Calculated properties

| Compound | Space group | Case | Method | Remark | Enthalpy of solution from the pure element [eV] |
|---|---|---|---|---|---|
| CoNiSi4 | P4/mmm | dilute limit of Ga doping | r²SCAN | it replaces Si; with a chemical potential of -0.32 eV for the replaced atom | 0.05 |
| MgAg2In | Fm-3m | dilute Ta solute | r²SCAN | it replaces Ag; with a chemical potential of -0.16 eV for the replaced atom | 1.62 |
| Ti3AlC2 MAX phase | - | dilute limit of Cu doping | r²SCAN | it replaces Al; with a chemical potential of -0.78 eV for the replaced atom | 0.75 |
| Heusler MgPd2Sb | - | dilute limit of Sn doping | r²SCAN | it replaces Sb; with a chemical potential of -0.37 eV for the replaced atom | -0.63 |
| TiW7 | P4/mmm | dilute limit of Al doping | r²SCAN | it replaces W; with a chemical potential of -0.03 eV for the replaced atom | 0.34 |
| Ni7PdSi8 | P-1 | dilute limit of P doping | r²SCAN | it replaces Si; with a chemical potential of -0.1 eV for the replaced atom | 0.08 |
| Pd8Te | I4/mmm | dilute limit of Rh doping | r²SCAN | it replaces Te; with a chemical potential of -1.25 eV for the replaced atom | 0.27 |
| Ta4C3N | Pm-3m | dilute Al solute | r²SCAN | it replaces Ta; with a chemical potential of -1.38 eV for the replaced atom | -0.57 |
| Co2Al9 | P2_1/c | dilute limit of Mn doping | r²SCAN | it replaces Co; with a chemical potential of -1.56 eV for the replaced atom | -0.22 |
| TaW | Fd-3m | dilute limit of Ga doping | r²SCAN | it replaces Ta; with a chemical potential of -0.03 eV for the replaced atom | 0.28 |
| ScPtZn | Cmcm | dilute limit of Mn doping | r²SCAN | it replaces Sc; with a chemical potential of -1.69 eV for the replaced atom | -0.08 |
| NbSiAs | P4/nmm | dilute C solute on Si's site | r²SCAN | with a chemical potential of -0.35 eV for the replaced atom | 2.80 |